DFT results

According to DFT (r2SCAN), Mo2CuRh (space group P4/mmm) (on the lattice of Mo2IrRh) has a density of states within about 0.2 eV of the Fermi level of 0.964 states/eV per atom, a mean Fermi velocity of 3.614 10⁵ m/s, a Drude plasma energy (mean over directions) of 5.748 eV, a Drude plasma energy (in the basal plane) of 5.927 eV, a Drude plasma energy (along c) of 5.374 eV and a resistivity times mean free path, ρλ (mean over directions) of 7.444 10⁻¹⁶ Ω m². According to DFT (r2SCAN), MoW7 (space group P4/mmm) (remark: doubtful) has a density of states within about 0.2 eV of the Fermi level of 0.463 states/eV per atom. At the r2SCAN+SOC level, InGeTe2 (space group R-3m) (uniaxial strain ε = +1% along [1-100]) shows a density of states within about 0.2 eV of the Fermi level of 0.391 states/eV per atom, a mean Fermi velocity of 7.587 10⁵ m/s, an energy relative to the unstrained cell of 0.456 meV/atom and a uniaxial stress, positive in tension of 0.499 GPa. According to hybrid DFT (HSE06), Ta3Re4Si (space group Pmmm) (fixed V3Re4Si cell) has a density of states within about 0.2 eV of the Fermi level of 0.306 states/eV per atom. At the TM level, In3Te4 (space group R-3m) shows a density of states within about 0.2 eV of the Fermi level of 0.209 states/eV per atom. According to hybrid DFT (HSE06), Nb5Pt (space group C2/m) has a density of states within about 0.2 eV of the Fermi level of 0.574 states/eV per atom, a shear modulus (Hill average) of 66.26 GPa, a Young's modulus (Hill average) of 179.7 GPa, a Poisson's ratio (Hill average) of 0.356, a longitudinal speed of sound in a polycrystal of 5.296 km/s and a transverse speed of sound in a polycrystal of 2.507 km/s. According to DFT (r2SCAN), CoCu3Ni3 (space group Imm2) has a density of states within about 0.2 eV of the Fermi level of 0.899 states/eV per atom, a spin polarisation near the Fermi level of -56.92 % and a largest spin moment on one atom of 1.904 μB. According to LAK, CaPt2GaPb (space group P4/nmm) (-2.4% biaxial strain in (001), no Poisson relaxation) has a density of states within about 0.2 eV of the Fermi level of 0.437 states/eV per atom. According to r2SCAN+SOC, L12 Fe3Pt (ε_biax = +1% in the (111) plane) has a density of states within about 0.2 eV of the Fermi level of 0.752 states/eV per atom, a largest spin moment on one atom of 3.041 μB and a largest orbital moment on one atom, in size of 0.083 μB. Measurements on unstrained Fe3Pt (Cu3Au type, Pm-3m) find an ordered moment of 2.7 μB (for Fe, 4.2 K, atomically ordered). According to DFT (PBEsol), Zn3BeN2O (space group P4/mmm) has a density of states within about 0.2 eV of the Fermi level of 0.070 states/eV per atom, a shear modulus (Hill average) of 44.32 GPa, a Young's modulus (Hill average) of 121.2 GPa, an elastic constant C11 of 263.9 GPa, an elastic constant C12 of 85.11 GPa and an elastic constant C13 of 102.4 GPa. According to DFT (LDA), Ti3MnPd4 (space group P4/mmm) has a density of states within about 0.2 eV of the Fermi level of 0.657 states/eV per atom. At the LAK level, CdZnSeTe (space group P4/nmm) shows a density of states within about 0.2 eV of the Fermi level of 0.239 states/eV per atom. According to OFR2, La2PtAu (space group R-3m) has a density of states within about 0.2 eV of the Fermi level of 0.613 states/eV per atom and a mean Fermi velocity of 4.749 10⁵ m/s. At the hybrid DFT (HSE06) level, CuIn2Bi (space group R3m) (+2.4% biaxial strain in (0001), no Poisson relaxation) shows a density of states within about 0.2 eV of the Fermi level of 0.354 states/eV per atom and a mean Fermi velocity of 10.59 10⁵ m/s. According to AM05, UCuSn (space group P6_3/mmc) (ε_biax = +2% in the (0001) plane) has a density of states within about 0.2 eV of the Fermi level of 1.397 states/eV per atom, a spin polarisation near the Fermi level of 38.04 % and a largest spin moment on one atom of 2.374 μB. According to r2SCAN-L, hcp Fe (space group P6_3/mmc) (ε_biax = +1.5% in the (11-20) plane) has a density of states within about 0.2 eV of the Fermi level of 1.313 states/eV per atom, a mean Fermi velocity of 3.485 10⁵ m/s, an energy relative to the unstrained cell of 7.803 meV/atom and a mean in-plane stress, positive in tension of 9.002 GPa. At the SCAN level, Mg4LaCd (space group P4/mmm) shows a density of states within about 0.2 eV of the Fermi level of 0.466 states/eV per atom. At the DFT (LDA) level, a 2D sheet of TiTe2 (space group P6_3mc) (layer count 4) shows a density of states within about 0.2 eV of the Fermi level of 0.520 states/eV per atom. According to DFT (LDA), Ti2PBi (space group P63/mmc) has a density of states within about 0.2 eV of the Fermi level of 0.423 states/eV per atom, a shear modulus (Hill average) of 69.56 GPa, a Young's modulus (Hill average) of 175.7 GPa, an elastic constant C11 of 188.3 GPa, an elastic constant C12 of 87.44 GPa and an elastic constant C13 of 92.43 GPa. According to DFT (LDA), W3Ti (space group P4/mmm) has a density of states within about 0.2 eV of the Fermi level of 0.825 states/eV per atom and a mean Fermi velocity of 5.337 10⁵ m/s. At the DFT (r2SCAN) level, a film, in (10-10) orientation, of AuBi (about 12 Å thick, with lead in place of the outermost bismuth) shows a density of states within about 0.2 eV of the Fermi level of 0.286 states/eV per atom. According to r2SCAN+SOC, the (101) face of Y5CuGa4 (space group P4/mmm) (3.4 Å thick film) has a density of states within about 0.2 eV of the Fermi level of 0.999 states/eV per atom. At the SOGGA level, TaNbSi3As (space group Cm) (fixed TaNbAsP3 cell) shows a density of states within about 0.2 eV of the Fermi level of 0.711 states/eV per atom. According to hybrid DFT (HSE06), NbVPd2 (space group P4/mmm) has a density of states within about 0.2 eV of the Fermi level of 0.582 states/eV per atom.